First-principles data

Interstitial Li in Nb9VO25 in I-4 was studied in r2SCAN meta-GGA (remark: may include the filling of a band), where its binding energy of a single interstitial Li atom equals 2.11 eV and its insertion voltage for a single Li atom equals 2.11 V.